DFT results

With PET-OMat-S (machine-learned potential), we obtain for monoclinic CrPdPt3 (space group No. 8) a unit cell volume (10 atoms) of 149.9 Å³.
Calculations on ScGe (space group I41/amd) with r2SCAN meta-GGA yield a volume of the conventional unit cell (16 atoms) of 305.1 Å³ and a volume per atom of 19.07 Å³.
Calculations on VMn2Al5 (space group I4/mmm) with r2SCAN meta-GGA yield a unit cell volume of 224.5 Å³, a number of atoms in the cell of 16 and a volume per atom of 14.03 Å³.
With DFT (PBE), we obtain for cubic CoNi3Cu8 (space group No. 221) a cell volume V of 166.8 Å³ and a number of atoms in the cell of 12.
Calculations on MoRu5 (space group P-62m) with PET-OMAD-S (machine-learned potential) yield a volume of the unit cell (Z = 1) of 81.69 Å³.
With r2SCAN meta-GGA, we obtain for orthorhombic LaHfNi10 (space group No. 47) a cell volume of 158.0 Å³ and a number of formula units Z of 1.
With DFT (PBEsol), we obtain for tetragonal La2NiScO6 (space group No. 123) a unit-cell volume (10 atoms) of 119.3 Å³.
Calculations on hexagonal discandium carbide (space group No. 186) with MACE-MPA-0 (machine-learned potential) yield a volume of the conventional unit cell of 106.5 Å³, a number of atoms in the cell of 6 and a volume per atom of 17.75 Å³.
Calculations on orthorhombic Ga2Al3 (space group No. 71) with PET-OMAD-S (machine-learned potential) yield a unit cell volume of 165.7 Å³, a number of formula units Z of 2 and a volume per atom of 16.57 Å³.
With PBE+D3, we obtain for rhombohedral GaBAsSb (space group No. 160) a conventional cell volume (hexagonal axes) of 250.8 Å³ and a number of formula units Z of 3.
Calculations on MnNiAlSn (space group F-43m) with PET-OMat-S (machine-learned potential) yield a conventional cell volume of 251.3 Å³, a number of atoms in the cell of 16 and a volume per atom of 15.71 Å³.
Calculations on rhombohedral K4PI (space group No. 166) with DFT-LDA yield a cell volume V (hexagonal axes, Z = 3) of 704.9 Å³.
With r2SCAN meta-GGA, we obtain for Zn2Mn3Si5N10 (space group Cm) a unit cell volume of 421.2 Å³ and a number of formula units Z of 2.
Calculations on tetragonal CrMoC (space group No. 119) with DFT (PBE) yield a volume of the unit cell of 135.4 Å³, a number of formula units Z of 4 and a volume per atom of 11.28 Å³.
With r2SCAN+rVV10, we obtain for monoclinic GdSb12As11Te36 (space group No. 8) a unit cell volume (120 atoms) of 3785 Å³.
Calculations on NbCoNi2Al2 (space group Amm2) with MACE-MPA-0 (machine-learned potential) (remark: doubtful: it relaxed to a cell whose proportions differ from the given one's by over 8%) yield a conventional cell volume of 156.1 Å³ and a number of atoms in the cell of 12.
With DFT-LDA, we obtain for trigonal BaGa3Au2 (space group No. 164) a conventional cell volume of 127.0 Å³ and a number of atoms in the cell of 6.
With PET-OMat-S (machine-learned potential), we obtain for Mo6InS8 (space group R-3) a cell volume (hexagonal axes, 45 atoms) of 850.4 Å³ and a volume per atom of 18.90 Å³.
With DFT (PBE), we obtain for tetragonal BaAu2O4 (space group No. 88) a volume of the conventional unit cell (Z = 4) of 443.2 Å³ and a volume per atom of 15.83 Å³.
Calculations on cubic calcium telluride (space group No. 216) with HSE06 hybrid DFT yield a unit-cell volume (Z = 4) of 357.5 Å³.
Calculations on monoclinic NiRhAs6 (space group No. 12) with r2SCAN meta-GGA yield a volume of the conventional unit cell (Z = 4) of 598.1 Å³.
Calculations on monoclinic Sc3AsS2Se4 (space group No. 8) with DFT-LDA yield a volume of the unit cell (20 atoms) of 425.7 Å³.
Calculations on hexagonal WNi2 (space group No. 191) with rMS-RPBEl yield a volume of the unit cell (3 atoms) of 36.22 Å³ and a volume per atom of 12.07 Å³.
With r2SCAN+rVV10, we obtain for tetragonal Zn2SnGeP4 (space group No. 82) a unit cell volume of 336.3 Å³ and a number of atoms in the cell of 16.
Calculations on aragonite CaCO3 (space group Pnma) with r2SCAN meta-GGA yield a cell volume of 224.0 Å³ and a number of formula units Z of 4.
With EAM (force field), we obtain for FePtNi14 (space group Amm2) a conventional cell volume of 354.0 Å³ and a number of atoms in the cell of 32.
Calculations on rock-salt hafnium nitride (space group No. 225) with DFT-LDA yield a volume of the conventional unit cell of 89.03 Å³, a number of atoms in the cell of 8 and a volume per atom of 11.13 Å³.
With PET-OMat-S (machine-learned potential), we obtain for tetragonal Ru3Ir2NiAl2 (space group No. 123) a volume of the conventional unit cell (8 atoms) of 108.1 Å³.
Calculations on monoclinic zinc metastannate (space group No. 12) with r2SCAN+rVV10 yield a conventional cell volume of 244.4 Å³ and a number of atoms in the cell of 20.
Calculations on HgZn2S3 (space group P3m1) with DFT-LDA yield a unit cell volume (Z = 1) of 124.6 Å³.
With PBE+D3(BJ), we obtain for orthorhombic GaAlN2 (space group No. 31) a unit cell volume (8 atoms) of 87.91 Å³.
Calculations on orthorhombic Bi2CoFeO6 (space group No. 26) with r2SCAN+U yield a unit cell volume of 266.6 Å³ and a number of atoms in the cell of 20.